At the r²SCAN level, a dilute Bi solute in Ti5Si3 (P63/mcm) (remark: it replaces Si; with a chemical potential of -2.13 eV for the replaced atom) shows a solution energy E_sol (elemental solute reference) of 0.13 eV.
According to r²SCAN, Cu as a dilute alloying solute in rock-salt VN (Fm3̄m) (remark: it replaces V; with a chemical potential of -1.42 eV for the replaced atom) has a solution energy E_sol (elemental solute reference) of 2.17 eV.